{"compound": "TiWB2", "space_group": "Pmc21", "system": "(010) surface, 4.5 Å film", "method": "PBEsol+DMFT", "electronic heat capacity coefficient γ [mJ/(mol K²)]": 4.352}
{"compound": "SrCaF4", "space_group": "R-3m", "method": "r2SCAN meta-GGA", "vibrational entropy (50 K) [J/(mol K)]": 7.8, "vibrational entropy (100 K) [J/(mol K)]": 36.0, "vibrational entropy (200 K) [J/(mol K)]": 100.8, "vibrational entropy (298 K) [J/(mol K)]": 151.2, "vibrational entropy (600 K) [J/(mol K)]": 249.6, "vibrational entropy (1000 K) [J/(mol K)]": 324.6}
{"compound": "tetragonal Ag7MgSr2", "space_group": "P-4m2", "method": "r2SCAN meta-GGA", "energy above hull [meV/atom]": 66, "cohesive energy [eV/atom]": 2.70, "states at Fermi level [per eV per atom]": 0.45, "unenhanced Sommerfeld coefficient [mJ/(mol K²)]": 10.7, "density [g/cm³]": 6.78}
{"compound": "monoclinic CuPd3As", "space_group": "P2_1/m", "method": "r2SCAN meta-GGA", "energy above hull [meV/atom]": 65, "cohesive energy [eV/atom]": 4.05, "states at Fermi level [per eV per atom]": 0.35, "unenhanced Sommerfeld coefficient [mJ/(mol K²)]": 4.10, "density [g/cm³]": 10.42}
{"compound": "trigonal Sc4C2F3", "space_group": "P-3m1", "method": "r2SCAN+rVV10", "energy above hull [meV/atom]": 49, "cohesive energy [eV/atom]": 6.21, "states at Fermi level [per eV per atom]": 0.29, "unenhanced Sommerfeld coefficient [mJ/(mol K²)]": 6.21, "density [g/cm³]": 3.74}
{"compound": "rhombohedral AlSiSe", "space_group": "R-3m", "method": "r2SCAN+rVV10", "vibrational entropy (50 K) [J/(mol K)]": 7.2, "vibrational entropy (100 K) [J/(mol K)]": 23.7, "vibrational entropy (200 K) [J/(mol K)]": 54.3, "vibrational entropy (298 K) [J/(mol K)]": 78.3, "vibrational entropy (600 K) [J/(mol K)]": 126.3, "vibrational entropy (1000 K) [J/(mol K)]": 163.8}
{"compound": "rhombohedral BeMg3Si2O8", "space_group": "R3", "method": "r2SCAN, quasi-harmonic to first order, at constant pressure, with the electrons' part, if any", "heat capacity at constant pressure at 300 K by r2SCAN [J/(mol K)]": 223}
{"compound": "rhombohedral Fe3VSi4", "space_group": "R3", "method": "r2SCAN meta-GGA", "energy above hull [meV/atom]": 74, "cohesive energy [eV/atom]": 4.94, "states at Fermi level [per eV per atom]": 0.45, "unenhanced Sommerfeld coefficient [mJ/(mol K²)]": 8.40, "density [g/cm³]": 5.93}
{"compound": "Cr6Rh5Pt", "space_group": "Immm", "method": "PBEsol+DMFT", "electronic heat capacity coefficient γ [mJ/(mol K²)]": 46.01}
{"compound": "hexagonal VP", "space_group": "P-6m2", "method": "PBEsol+DMFT", "electronic heat capacity coefficient γ [mJ/(mol K²)]": 1.606}
{"compound": "monoclinic HAsTeO5", "space_group": "P2_1/c", "method": "r2SCAN+rVV10", "isochoric heat capacity (50 K) [J/(mol K)]": 26.4, "isochoric heat capacity (100 K) [J/(mol K)]": 60.0, "isochoric heat capacity (200 K) [J/(mol K)]": 105.6, "isochoric heat capacity (298 K) [J/(mol K)]": 132.8, "isochoric heat capacity (600 K) [J/(mol K)]": 170.4, "isochoric heat capacity (1000 K) [J/(mol K)]": 184.8}
{"compound": "orthorhombic Zn3Cr", "space_group": "Cmcm", "method": "r2SCAN meta-GGA", "energy above hull [meV/atom]": 64, "cohesive energy [eV/atom]": 2.00, "states at Fermi level [per eV per atom]": 0.36, "unenhanced Sommerfeld coefficient [mJ/(mol K²)]": 3.40, "density [g/cm³]": 7.26}
{"compound": "tetragonal RhCrCaP2", "space_group": "I-4m2", "method": "r2SCAN meta-GGA", "energy above hull [meV/atom]": 2, "cohesive energy [eV/atom]": 4.49, "states at Fermi level [per eV per atom]": 0.40, "unenhanced Sommerfeld coefficient [mJ/(mol K²)]": 4.75, "density [g/cm³]": 5.37}
{"compound": "orthorhombic Ni5Sc2As3", "space_group": "Cmc2_1", "method": "r2SCAN meta-GGA", "energy above hull [meV/atom]": 79, "cohesive energy [eV/atom]": 4.67, "states at Fermi level [per eV per atom]": 0.57, "unenhanced Sommerfeld coefficient [mJ/(mol K²)]": 13.5, "density [g/cm³]": 7.30}
{"compound": "orthorhombic Sn7Co2Ca3", "space_group": "Cmmm", "method": "r2SCAN meta-GGA", "energy above hull [meV/atom]": 80, "cohesive energy [eV/atom]": 3.54, "states at Fermi level [per eV per atom]": 0.60, "unenhanced Sommerfeld coefficient [mJ/(mol K²)]": 16.8, "density [g/cm³]": 6.17, "formation energy with spin-orbit coupling [eV/atom]": -0.332}
{"compound": "tetragonal NiYBaO4", "space_group": "I4mm", "method": "r2SCAN+U", "energy above hull [meV/atom]": 122, "states at Fermi level [per eV per atom]": 0.15, "unenhanced Sommerfeld coefficient [mJ/(mol K²)]": 2.45, "density [g/cm³]": 6.28}
{"compound": "orthorhombic AuAgSr", "space_group": "Pnma", "method": "r2SCAN meta-GGA", "energy above hull [meV/atom]": 0.0, "cohesive energy [eV/atom]": 3.27, "states at Fermi level [per eV per atom]": 0.30, "unenhanced Sommerfeld coefficient [mJ/(mol K²)]": 2.13, "density [g/cm³]": 8.73, "formation energy with spin-orbit coupling [eV/atom]": -0.575}
{"compound": "rock-salt LaSe", "space_group": "Fm-3m", "method": "r2SCAN, harmonic, at constant volume", "harmonic heat capacity at 298 K by r2SCAN [J/(mol K)]": 48.4, "experimental value": "heat capacity = 11.757 cal/(mol K) (298 K)"}
{"compound": "rhombohedral LiO8", "space_group": "R-3m", "method": "r2SCAN+rVV10", "energy above hull [meV/atom]": 44, "cohesive energy [eV/atom]": 3.07, "states at Fermi level [per eV per atom]": 0.03, "unenhanced Sommerfeld coefficient [mJ/(mol K²)]": 0.54, "density [g/cm³]": 2.15}
{"compound": "rhombohedral Al3FeZn2O8", "space_group": "R-3m", "method": "r2SCAN+U", "vibrational entropy (50 K) [J/(mol K)]": 6, "vibrational entropy (100 K) [J/(mol K)]": 32, "vibrational entropy (200 K) [J/(mol K)]": 115, "vibrational entropy (298 K) [J/(mol K)]": 199, "vibrational entropy (600 K) [J/(mol K)]": 399, "vibrational entropy (1000 K) [J/(mol K)]": 567}
{"compound": "CrFeNi6", "space_group": "P4/mmm", "method": "r2SCAN meta-GGA", "energy above hull [meV/atom]": 20, "cohesive energy [eV/atom]": 4.56, "states at Fermi level [per eV per atom]": 0.93, "unenhanced Sommerfeld coefficient [mJ/(mol K²)]": 17.52, "density [g/cm³]": 8.70}
{"compound": "tetragonal RuTa2Si2", "space_group": "P4/mbm", "method": "r2SCAN meta-GGA", "energy above hull [meV/atom]": 72, "cohesive energy [eV/atom]": 6.91, "states at Fermi level [per eV per atom]": 0.15, "unenhanced Sommerfeld coefficient [mJ/(mol K²)]": 1.75, "density [g/cm³]": 11.54, "formation energy with spin-orbit coupling [eV/atom]": -0.604}
{"compound": "monoclinic SmCH", "space_group": "C2/m", "method": "r2SCAN meta-GGA", "energy above hull [meV/atom]": 0.0, "states at Fermi level [per eV per atom]": 0.21, "unenhanced Sommerfeld coefficient [mJ/(mol K²)]": 1.47, "density [g/cm³]": 6.40}
{"compound": "tetragonal Pd2Y2O5", "space_group": "P4_2/m", "method": "r2SCAN meta-GGA", "vibrational entropy (50 K) [J/(mol K)]": 11.7, "vibrational entropy (100 K) [J/(mol K)]": 46.8, "vibrational entropy (200 K) [J/(mol K)]": 122.4, "vibrational entropy (298 K) [J/(mol K)]": 187.2, "vibrational entropy (600 K) [J/(mol K)]": 324.9, "vibrational entropy (1000 K) [J/(mol K)]": 434.7}
{"compound": "hexagonal AlV4SiC2", "space_group": "P-6m2", "method": "r2SCAN meta-GGA", "energy above hull [meV/atom]": 28, "cohesive energy [eV/atom]": 5.86, "states at Fermi level [per eV per atom]": 0.45, "unenhanced Sommerfeld coefficient [mJ/(mol K²)]": 8.48, "density [g/cm³]": 5.10}
{"compound": "monoclinic Ga3Rh2La3", "space_group": "C2/m", "method": "r2SCAN meta-GGA", "energy above hull [meV/atom]": 48, "cohesive energy [eV/atom]": 4.70, "states at Fermi level [per eV per atom]": 0.47, "unenhanced Sommerfeld coefficient [mJ/(mol K²)]": 8.88, "density [g/cm³]": 7.31}
{"compound": "rhombohedral Al3Ni2CoPt2", "space_group": "R3m", "method": "PBEsol+DMFT", "electronic heat capacity coefficient γ [mJ/(mol K²)]": 108.08}
{"compound": "hexagonal Co2BaH6", "space_group": "P6/mmm", "method": "PBEsol+DMFT", "electronic heat capacity coefficient γ [mJ/(mol K²)]": 50.049}
{"compound": "CO2", "space_group": "P43212", "method": "PET-OMAD-S (machine-learned potential)", "lowest optical phonon at the zone centre (negative if imaginary) [cm⁻¹]": 166.5, "mean linear thermal expansion coefficient at 300 K [10⁻⁶/K]": 6.897, "mean Grüneisen parameter at 300 K": 1.060, "heat capacity at constant pressure at 300 K [J/(mol K)]": 35.25, "entropy at 298.15 K [J/(mol K)]": 23.439}
{"compound": "orthorhombic In3Zn2Y2", "space_group": "Cmcm", "method": "r2SCAN meta-GGA", "energy above hull [meV/atom]": 82, "cohesive energy [eV/atom]": 3.09, "states at Fermi level [per eV per atom]": 0.26, "unenhanced Sommerfeld coefficient [mJ/(mol K²)]": 4.34, "density [g/cm³]": 6.71}
{"compound": "rhombohedral Co3Ru", "space_group": "R-3m", "method": "PBEsol+DMFT", "electronic heat capacity coefficient γ [mJ/(mol K²)]": 47.36}
{"compound": "black P", "method": "r2SCAN+rVV10", "energy above hull [meV/atom]": 0.0, "cohesive energy [eV/atom]": 3.55, "states at Fermi level [per eV per atom]": 0.004, "unenhanced Sommerfeld coefficient [mJ/(mol K²)]": 0.01, "density [g/cm³]": 2.61, "experimental value": "cohesive energy = 3.43 eV per atom (black phosphorus), density = 2.67 g/cm³ (black, orthorhombic, single crystal)"}